| compound | symmetry | functional | result |
|---|---|---|---|
| Sr<sub>3</sub>Ge<sub>4</sub> | Cmcm, No. 63 | r2SCAN meta-GGA | volume of the conventional unit cell 804.2 Å³; number of formula units Z 4 |
| Na<sub>2</sub>CdSiO<sub>4</sub> | I-42m, No. 121 | r2SCAN meta-GGA | volume of the conventional unit cell (Z = 2) 216.0 Å³ |
| Mg<sub>3</sub>AsP | Cmme, No. 67 | SevenNet-0 (machine-learned potential) | volume of the conventional unit cell (20 atoms) 461.5 Å³; volume per atom 23.07 Å³ |
| SrAgAsO<sub>4</sub> | Cmcm, No. 63 | HSE06 hybrid DFT | volume of the conventional unit cell 429.8 Å³; number of formula units Z 4 |
| rubidium copper zirconium telluride (RbCuZrTe₃) | No. 63 | r2SCANh | volume of the conventional unit cell (24 atoms) 747.8 Å³ |
| LaMn<sub>2</sub>SiN | Cmcm, No. 63 | PET-OMat-S (machine-learned potential) | volume of the conventional unit cell 294.3 Å³; number of formula units Z 4; volume per atom 14.72 Å³ |
| BePb<sub>3</sub>S<sub>4</sub> | I-42m, No. 121 | PET-OMAD-S (machine-learned potential) | volume of the conventional unit cell (Z = 2) 448.4 Å³ |
| BaBi<sub>2</sub>Co<sub>2</sub>O<sub>8</sub> | R-3, No. 148 | r2SCAN+U | volume of the conventional unit cell (hexagonal axes, Z = 3) 575.2 Å³ |